{"compound": "B3 AlAs", "method": "revPBE", "conventional cell volume [Å³]": 190.5, "number of formula units Z": 4}
{"compound": "TaRh", "space_group": "P4/nmm", "method": "DFT-r2SCAN", "conventional cell volume (4 atoms) [Å³]": 64.31}
{"compound": "tetragonal Pd8Ge", "space_group": "I4/mmm, tetragonal", "method": "DFT-HSE06", "conventional cell volume [Å³]": 266.0, "number of formula units Z": 2}
{"compound": "tetragonal Sc3In2N5", "space_group": "I4/mmm, tetragonal", "method": "RPBE", "conventional cell volume [Å³]": 248.8, "number of formula units Z": 2, "volume per atom [Å³]": 12.44}
{"compound": "rhombohedral Ga5AlP3Sb3", "space_group": "R3, rhombohedral", "method": "DFT-PBEsol", "conventional cell volume (hexagonal axes, Z = 3) [Å³]": 874.5}
{"compound": "tetragonal K2SrMgP2", "space_group": "P-4m2, tetragonal", "method": "DFT-HSE06", "conventional cell volume (Z = 1) [Å³]": 180.8}
{"compound": "rhombohedral BeAl2O4", "space_group": "R32, rhombohedral", "method": "DFT-r2SCAN", "conventional cell volume (hexagonal axes) [Å³]": 288.3, "number of formula units Z": 3}
{"compound": "cubic Cu4OSe", "space_group": "P-43m, cubic", "method": "r²SCAN+rVV10", "conventional cell volume [Å³]": 102.2, "number of atoms in the cell": 6, "volume per atom [Å³]": 17.04}
{"compound": "monoclinic CoPdSe4", "space_group": "P2/m, monoclinic", "method": "r²SCAN+rVV10", "conventional cell volume (6 atoms) [Å³]": 112.7}
{"compound": "Pb2VO4", "space_group": "I4/mmm", "method": "SevenNet-l3i5 (machine-learned potential)", "conventional cell volume [Å³]": 198.8, "number of formula units Z": 2}
{"compound": "monoclinic Zr3GeO8", "space_group": "P2/m, monoclinic", "method": "MACE-MPA-0 (machine-learned potential)", "conventional cell volume [Å³]": 149.1, "number of formula units Z": 1, "volume per atom [Å³]": 12.43}
{"compound": "Hg2SiTe4", "space_group": "I-42m", "method": "MACE-MPA-0 (machine-learned potential)", "conventional cell volume (Z = 2) [Å³]": 505.0}
{"compound": "Co4NiPd3Si4", "space_group": "I-42m", "method": "PET-OMat-S (machine-learned potential)", "conventional cell volume (24 atoms) [Å³]": 314.0, "volume per atom [Å³]": 13.08}
{"compound": "tetragonal ordered GeZr0.5Hf0.5O3", "space_group": "P4/mmm, tetragonal", "method": "DFT-PBE", "conventional cell volume (10 atoms) [Å³]": 139.2}
{"compound": "Tl3TaSe4", "space_group": "I-43m", "method": "DFT-PBEsol", "conventional cell volume (16 atoms) [Å³]": 475.8}
{"compound": "triclinic HgScCl4", "space_group": "P-1, triclinic", "method": "r²SCAN+rVV10", "conventional cell volume [Å³]": 302.3, "number of formula units Z": 2}